According to r2SCAN+rVV10, CuNi4O5 (Cmcm) has a mass density of 6.90 g/cc, a formation energy ΔEcp relative to the most competing phases of 15 meV/atom and a cohesive energy Ec of 4.92 eV/atom.
According to DFT (PBE), H3BOF4 (R3) has a mass density of 1.43 g/cc, a formation energy ΔEcp relative to the most competing phases of -25 meV/atom and a cohesive energy Ec of 4.33 eV/atom.
According to DFT (PBEsol), ScMgP8 (C2) has a mass density of 2.76 g/cc and a total density of states (TDOS) at EF of 0.29 per eV per atom.
As measured, TlSe (I4/mcm) has a density of 8.2 g/cm³ (tetragonal). At the DFT (r2SCAN) level, tetragonal TlSe (I4/mcm) shows a mass density of 8.01 g/cc, a formation energy ΔEcp relative to the most competing phases of -14 meV/atom and a cohesive energy Ec of 2.68 eV/atom.